Compound, Space group, Case, Functional, Result
Hf4CN3, C2/c, +3% shear strain between [010] and [100], LAK, electronic DOS in a window of about ±0.4 eV centered on the Fermi energy 0.250 states/eV per atom
MoB, C2/c, "Zr substituting for Mo, 1 in 14", HSE06 hybrid DFT, electronic DOS in a window of about ±0.4 eV centered on the Fermi energy 0.332 states/eV per atom
Mo₃Nb, "Immm, no. 71", -, r2SCAN meta-GGA, electronic DOS in a window of about ±0.4 eV centered on the Fermi energy 0.498 states/eV per atom; shear modulus (VRH average) 108.9 GPa; Young's modulus (Voigt–Reuss–Hill average) 285.2 GPa; νH 0.309; longitudinal wave speed cL in a polycrystal 6.344 km/s; transverse acoustic velocity vT in polycrystalline form 3.333 km/s
ε-Cu3Sn, Pmmn, -, r2SCAN+D3(BJ)-ATM, electronic DOS in a window of about ±0.4 eV centered on the Fermi energy 0.256 states/eV per atom
rock-salt TaC, Fm-3m, "Ir substituting for Ta, 1 in 16", HSE12, electronic DOS in a window of about ±0.4 eV centered on the Fermi energy 0.236 states/eV per atom
Ga₃AlPt₄Ge₄, "P-43m, no. 215", +1% strain applied along the [001] axis, DFT (PBEsol), electronic DOS in a window of about ±0.4 eV centered on the Fermi energy 0.312 states/eV per atom; strain energy Es 0.334 meV atom⁻¹; uniaxial stress (tension positive) 0.588 GPa
Nb₂Ta₃C₂N₃, "P3m1, no. 156", "Ru_{Ta} center (site 1 of 3), 1 out of 12", r2SCAN+SOC, electronic DOS in a window of about ±0.4 eV centered on the Fermi energy 0.324 states/eV per atom
body-centered cubic tungsten, -, -, HSE06 hybrid DFT, electronic DOS in a window of about ±0.4 eV centered on the Fermi energy 0.319 states/eV per atom